Ir2Ag3Cu11 (P3m1) was studied in DFT-LDA, where its unit-cell volume equals 200.4 Å³, its number of formula units Z equals 1 and its volume per atom equals 12.52 Å³.
Hf2ZrAg (P4/mmm) was studied in r2SCAN meta-GGA, where its unit-cell volume (Z = 1) equals 84.32 Å³.
Sn7C2Si5 (R3m) was studied in DFT (PBEsol), where its unit-cell volume (hexagonal axes) equals 990.6 Å³ and its number of formula units Z equals 3.
Within r2SCAN meta-GGA, B2O5PdSr (C2) is found to have a unit-cell volume of 227.3 Å³ and a number of formula units Z of 2.
AlSiTe (R-3m) was studied in r2SCAN meta-GGA, where its unit-cell volume (hexagonal axes) equals 504.2 Å³ and its number of atoms in the cell equals 18.
Within r2SCAN meta-GGA, Al3GaO6 (Cm) is found to have a unit-cell volume of 192.3 Å³ and a number of formula units Z of 2.
In3N7Sc4 (I4mm) was studied in PET-OMat-S+D3(BJ) (machine-learned potential), where its unit-cell volume equals 332.9 Å³ and its number of atoms in the cell equals 28.
Within Stillinger-Weber (force field), Cd4HgSeTe4 (P1) is found to have a unit-cell volume of 326.1 Å³, a number of formula units Z of 1 and a volume per atom of 32.61 Å³.
BiClI2Zn3 (Pm) was studied in HSE06 hybrid DFT, where its unit-cell volume equals 237.4 Å³ and its number of atoms in the cell equals 7.
LiAgV2F8 (Cmcm) was studied in PBE+U, where its unit-cell volume (48 atoms) equals 549.1 Å³ and its volume per atom equals 11.44 Å³.
PdPtSi2 (P21/m) was studied in PET-OMat-S (machine-learned potential), where its unit-cell volume (Z = 2) equals 121.7 Å³ and its volume per atom equals 15.21 Å³.
CoNi5Pd2Si8 (Pm) was studied in DFT (PBEsol), where its unit-cell volume (16 atoms) equals 199.3 Å³.
Within PET-MAD-S 1.6+D3(BJ) (machine-learned potential), OSe2Zn3 (Cmc21) is found to have a unit-cell volume (24 atoms) of 432.0 Å³.
Within SevenNet-l3i5 (machine-learned potential), Al4RhScSn (P4/mmm) is found to have a unit-cell volume (7 atoms) of 127.2 Å³.
Within r2SCAN+U+rVV10, Al3CrH4O8 (R3m) is found to have a unit-cell volume (hexagonal axes) of 384.0 Å³ and a number of formula units Z of 3.
barium titanium trisulfide (P63mc) was studied in r2SCAN+rVV10, where its unit-cell volume (10 atoms) equals 229.4 Å³.
Within r2SCAN meta-GGA, FeGeIrOs (F-43m) is found to have a unit-cell volume (Z = 4) of 218.4 Å³.
Ga4HgP4Te (R3m) was studied in PET-OMat-S (machine-learned potential), where its unit-cell volume (hexagonal axes) equals 698.3 Å³ and its number of atoms in the cell equals 30.
Within DFT (PBEsol), Al2GaP3 (R3) is found to have a unit-cell volume (hexagonal axes) of 732.8 Å³ and a number of atoms in the cell of 36.
Within DFT (PBE), PbZrO3 (Amm2) is found to have a unit-cell volume of 150.1 Å³ and a number of atoms in the cell of 10.
Ag4LaSr3 (R-3m) was studied in PET-OMAD-S (machine-learned potential), where its unit-cell volume (hexagonal axes) equals 670.4 Å³, its number of formula units Z equals 3 and its volume per atom equals 27.93 Å³.
GeN4Si2 (Cc) was studied in GFN1-xTB (tight binding), where its unit-cell volume equals 304.4 Å³ and its number of atoms in the cell equals 28.
Within r2SCAN meta-GGA, PbPa2O6 (P-3m1) is found to have a unit-cell volume of 128.5 Å³ and a number of atoms in the cell of 9.
Within SevenNet-0+D3(BJ) (machine-learned potential), AsO4Ta (Cmc21) is found to have a unit-cell volume of 312.1 Å³ and a number of atoms in the cell of 24.